Ta3WS6 (No. 146)
functional: PBEsol
volume of the unit cell (hexagonal axes): 513.4 Å³
number of atoms in the cell: 30

YMn2CP (No. 63)
functional: r²SCAN
cell volume (20 atoms): 280.0 Å³

Sr2LuIrO6 (P21/c)
functional: r²SCAN
unit cell volume: 267.8 Å³
number of formula units Z: 2

Cd3PbSe2Te2 (No. 42)
functional: PET-OMat-S (machine-learned potential)
cell volume (32 atoms): 1136 Å³

MnAl2TeO8 (No. 65)
functional: r²SCAN+U
conventional cell volume: 230.6 Å³
number of atoms in the cell: 24

Sc2RuP (Amm2)
functional: PET-OMAD-S (machine-learned potential)
remark: doubtful: it relaxed to a cell whose proportions differ from the given one's by over 8%
volume of the conventional unit cell: 134.1 Å³
number of atoms in the cell: 8
volume per atom: 16.76 Å³

CaCoAuGe2 (No. 119)
functional: r²SCAN
unit cell volume: 184.7 Å³
number of formula units Z: 2

MgGa2Se4 (I-4)
functional: r²SCAN+D3
unit cell volume: 350.4 Å³
number of atoms in the cell: 14
volume per atom: 25.03 Å³

WP4 (No. 12)
functional: r²SCAN
unit cell volume (Z = 2): 164.1 Å³

Sn4Zn4Te3Se5 (Cm)
functional: r²SCAN+rVV10
unit cell volume: 908.3 Å³
number of atoms in the cell: 32
volume per atom: 28.38 Å³

Ca4BiSbTe (I212121)
functional: optB86b-vdW
volume of the conventional unit cell (28 atoms): 847.3 Å³

Sr2TiHfO6 (No. 123)
functional: PBEsol
volume of the conventional unit cell: 127.8 Å³
number of formula units Z: 1

Li8TeS3 (No. 221)
functional: PET-OMat-S (machine-learned potential)
cell volume: 207.0 Å³
number of formula units Z: 1
volume per atom: 17.25 Å³

RbK2TlCl4 (No. 10)
functional: HSE06
volume of the conventional unit cell (Z = 1): 270.3 Å³

CuBe2GaSe4 (I-42m)
functional: r²SCANh
conventional cell volume (16 atoms): 309.6 Å³
volume per atom: 19.35 Å³

NaLi2Sb (No. 225)
functional: MS2
unit cell volume: 310.5 Å³
number of atoms in the cell: 16

KAg(NO3)2 (No. 146)
functional: r²SCANh
unit cell volume (hexagonal axes, Z = 3): 416.4 Å³

SiCl3 (No. 148)
functional: rev-vdW-DF2
cell volume (hexagonal axes, 24 atoms): 681.1 Å³

KCdMn2F7 (Imma)
functional: PBE+U
cell volume: 661.8 Å³
number of formula units Z: 4

K2TaSbO6 (P4/mmm)
functional: PBE
volume of the unit cell (Z = 1): 130.2 Å³

AlInN2 (P-4m2)
functional: PET-OMat-S (machine-learned potential)
cell volume V (4 atoms): 52.47 Å³

SrPtP (No. 187)
functional: AM05
volume of the unit cell (3 atoms): 64.70 Å³

rock-salt ThN (Fm-3m)
functional: r²SCAN+rVV10
volume of the unit cell (8 atoms): 137.0 Å³

KAg2SbS3 (No. 2)
functional: BEEF-vdW
unit cell volume: 747.0 Å³
number of formula units Z: 4